Calculated properties

B2AsSb (P-4m2) by PET-OMat-S (machine-learned potential) → volume of the conventional unit cell (4 atoms) 64.59 Å³, volume per atom 16.15 Å³
TiSc2Se4 (Cmmm, #65) by r2SCAN meta-GGA (remark: doubtful) → volume of the conventional unit cell 311.0 Å³, number of formula units Z 2
PdCo2 (I4/mmm, #139) by DFT (PBEsol) → volume of the conventional unit cell (6 atoms) 71.58 Å³, volume per atom 11.93 Å³
SnAl2Ga3KP6 (P3m1, #156) by HSE06 hybrid DFT → volume of the conventional unit cell (13 atoms) 290.8 Å³
Hg2CuBaF8 (P-1, #2) by r2SCAN meta-GGA → volume of the conventional unit cell (Z = 1) 183.7 Å³, volume per atom 15.31 Å³
Sn2Ge3Si3 (Pm) by DFT (PBE) → volume of the conventional unit cell 202.8 Å³, number of atoms in the cell 8, volume per atom 25.35 Å³
cubic perovskite lead hafnium oxide by r2SCAN meta-GGA → volume of the conventional unit cell (5 atoms) 69.85 Å³, volume per atom 13.97 Å³
Zn4BaO5 (Pmn2_1, #31) by r2SCAN meta-GGA → volume of the conventional unit cell (Z = 8) 1021 Å³, volume per atom 12.76 Å³
MoVTa3C5 (Cm, #8) by r2SCAN meta-GGA → volume of the conventional unit cell 212.4 Å³, number of formula units Z 2, volume per atom 10.62 Å³
Sn6Pb6S8Te3Se (Cm, #8) by DFT (PBEsol) → volume of the conventional unit cell 1279 Å³, number of atoms in the cell 48
RuRh (C2/m) by DFT (PBEsol) → volume of the conventional unit cell 107.3 Å³, number of formula units Z 4, volume per atom 13.41 Å³
Ge2SSe3 (P3m1) by DFT-LDA → volume of the conventional unit cell 125.7 Å³, number of atoms in the cell 6, volume per atom 20.94 Å³